## Ca2Cu2ZrS5 (C2/m)
DFT-r2SCAN results
Pugh's ratio B/G: 1.97
longitudinal acoustic velocity: 5.20 km s⁻¹
shear wave velocity: 2.86 km s⁻¹
vm: 3.19 km s⁻¹
θD: 353 K
minimum lattice thermal conductivity: 0.84 W/m-K

## Ag2CO3 (P2_1/m), +2% strain applied along the [001] axis
DFT-r2SCAN results
electron effective mass: 0.73 m₀

## SrCo2F6 (P-31m)
r²SCAN+U results
hydrostatic pressure coefficient of the energy gap: -10.1 meV/GPa
theoretical derivative of the band gap with respect to ln V: 0.75 eV
theoretical derivative of the smallest direct gap with respect to ln V: 0.75 eV
fractional change in magnetic moment per fractional change in volume: 0.00
bulk modulus under hydrostatic loading: 73.9 GPa

## Hf2RuSi2 (P4/mbm)
DFT-r2SCAN results
shear elastic modulus: 99.2 GPa
E: 253 GPa
transverse contraction ratio: 0.28
D_calc: 10.6 g/cm³
bulk modulus under hydrostatic loading: 189 GPa
AU: 0.66

## MgHf2Pd2 (P4/mbm)
DFT-r2SCAN results
11 component of the elastic stiffness tensor in Voigt notation: 169 GPa
12 component of the elastic stiffness tensor in Voigt notation: 119 GPa
13 component of the elastic stiffness tensor in Voigt notation: 103 GPa
33 component of the elastic stiffness tensor in Voigt notation: 186 GPa
44 component of the elastic stiffness tensor in Voigt notation: 49.1 GPa
66 component of the elastic stiffness tensor in Voigt notation: 61.8 GPa

## BaIr2Cu (R3m)
PET-OMat-S (machine-learned potential) results
atomic volume: 23.3 A^3/atom

## Sr3Pt3Zn (Cmcm)
DFT-r2SCAN results
interband ε2 at 3 eV: 8.1
interband ε2 at 5 eV: 5.5

## Ba2MnScTe5 (Cmc2_1)
r²SCAN+rVV10 results
Fermi-level DOS projected onto Ba 5d orbitals (per eV per Ba atom): 0.044
Fermi-level DOS projected onto Mn 3d orbitals (per eV per Mn atom): 0.24
Fermi-level DOS projected onto Sc 3d orbitals (per eV per Sc atom): 0.061
Fermi-level DOS projected onto Te 5s orbitals (per eV per Te atom): 0.002
Fermi-level DOS projected onto Te 5p orbitals (per eV per Te atom): 0.39

## LiPtAl2 (Fm-3m), (221) surface
DFT-r2SCAN results
surface energy per unit area: 1.32 J/m²

## Y3Pd4P4 (Immm)
DFT-r2SCAN results
optical reflectivity R at 450 nm: 40 %
optical reflectivity R at 550 nm: 43 %
optical reflectivity R at 633 nm: 41 %
optical reflectivity R at 650 nm: 41 %

## CsF2 (I4/mmm), neutral interstitial oxygen, supercell of 30 atoms
DFT-HSE06 results
theoretical maximum gap around the Fermi energy: 3.645 eV
theoretical occupied-unoccupied gap: 3.645 eV

## CaCo2B6 (Immm)
DFT-r2SCAN results
atomic volume: 8.8 A^3/atom